Calculated properties

Task: estimate the RPBE result for chalcopyrite AgAlS2 [I-42d].
Answer: cell volume 360.3 Å³, number of formula units Z 4 and volume per atom 22.52 Å³

Q: What does GGA-PBEsol give for KS3I [R3m]?
A: The conventional cell volume (hexagonal axes) is 434.1 Å³, the number of atoms in the cell is 15 and the volume per atom is 28.94 Å³.

Task: estimate the PET-OMAD-S+D3(BJ) (machine-learned potential) result for InAlY2N4 [Cm].
Answer: unit cell volume (16 atoms) 195.0 Å³ and volume per atom 12.19 Å³

Task: estimate the PET-OMat-S (machine-learned potential) result for SnZnAg2STe3 [Cm].
Answer: volume of the conventional unit cell (16 atoms) 487.3 Å³

Q: What does PET-OMAD-S (machine-learned potential) give for Pt2Zn4AlSi [P-6m2]?
A: The volume of the conventional unit cell (8 atoms) is 120.7 Å³ and the volume per atom is 15.08 Å³.

Q: What does GGA-PBEsol give for Ni4PtCoFe2 [Pmmm]?
A: The unit cell volume is 90.06 Å³ and the number of formula units Z is 1.

Task: estimate the r²SCAN result for Zn9Ni4Ca [I4/mcm].
Answer: volume of the unit cell (56 atoms) 796.3 Å³ and volume per atom 14.22 Å³

Q: What does HSE06+D3 give for Bi4Te3S3 [Pmn2_1]?
A: The unit cell volume is 629.3 Å³ and the number of formula units Z is 2.

Q: What does PET-OMat-S (machine-learned potential) give for Pb2Si2Ge3C [Fmm2]?
A: The conventional cell volume is 753.3 Å³ and the number of atoms in the cell is 32.

Q: What does HSE give for CsAuZnSe2 [Cmme]?
A: The unit-cell volume (Z = 4) is 601.8 Å³.

Q: What does r²SCAN give for RhVAs [Pnma]?
A: The unit cell volume (12 atoms) is 176.3 Å³.

Task: estimate the GGA-PBEsol result for BaNi2P4 [Immm].
Answer: conventional cell volume (Z = 2) 240.4 Å³

Q: What does r²SCAN give for Zn3TiSi [P4/nmm]?
A: The unit-cell volume is 143.7 Å³, the number of atoms in the cell is 10 and the volume per atom is 14.37 Å³.

Task: estimate the r²SCAN result for Ir8FeCr2 [C2/m].
Answer: volume of the conventional unit cell 303.2 Å³ and number of formula units Z 2

Task: estimate the r²SCAN result for MgTlF3 [R-3m].
Answer: unit-cell volume (hexagonal axes, Z = 12) 864.6 Å³

Task: estimate the SevenNet-l3i5 (machine-learned potential) result for Cd3Pb4Te2SSe4 [Cm].
Answer: unit cell volume (28 atoms) 814.5 Å³